r2SCAN+SOC gives KP (potassium monophosphide) [P2_12_12_1, #19] a undoped conductivity over relaxation time (900 K) of 0.0017 ×10¹⁸ per Ω m s.
HSE06+SOC predicts that CuTe2Br [P2_1/c, #14] has a undoped conductivity over relaxation time (best conducting, 600 K) of 5.7e-05 ×10¹⁸ per Ω m s, a undoped conductivity over relaxation time (best conducting, 900 K) of 0.0056 ×10¹⁸ per Ω m s, a undoped conductivity over relaxation time (second, 600 K) of 5e-05 ×10¹⁸ per Ω m s, a undoped conductivity over relaxation time (second, 900 K) of 0.0054 ×10¹⁸ per Ω m s, a undoped conductivity over relaxation time (third, 600 K) of 2e-05 ×10¹⁸ per Ω m s and a undoped conductivity over relaxation time (third, 900 K) of 0.0021 ×10¹⁸ per Ω m s.
r2SCAN+SOC predicts that Nb2CuSrO6F [I-4m2, #119] (remark: The undoped crystal's own electrons and holes change the coefficient by 10 μV/K or more up to 10²⁰ per cm³ at 300 K, up to 10²¹ at 600 K and up to 10²¹ at 900 K, and the second set's often at heavier doping and lower temperature too. Those values, of which some even have their sign reversed, hang on the gap, and on giving electrons and holes the same relaxation time. r2SCAN usually makes a gap too narrow. HSE06 gives these bands a gap of 1.28 eV; The holes are so heavy that they may hop rather than move in bands, which the calculation assumes) has a undoped conductivity over relaxation time (300 K) of 0.36 ×10¹⁸ per Ω m s, a undoped conductivity over relaxation time (600 K) of 3.8 ×10¹⁸ per Ω m s and a undoped conductivity over relaxation time (900 K) of 9.4 ×10¹⁸ per Ω m s.
r2SCAN+SOC gives SnAu2F8 [P-1, #2] (remark: The undoped crystal's own electrons and holes change the coefficient by 10 μV/K or more up to 10¹⁸ per cm³ at 900 K, and the second set's often at heavier doping and lower temperature too. Those values hang on the gap, and on giving electrons and holes the same relaxation time. r2SCAN usually makes a gap too narrow. HSE06 gives these bands a gap of 3.03 eV; The holes are so heavy that they may hop rather than move in bands, which the calculation assumes) a undoped conductivity over relaxation time (900 K) of 0.00018 ×10¹⁸ per Ω m s.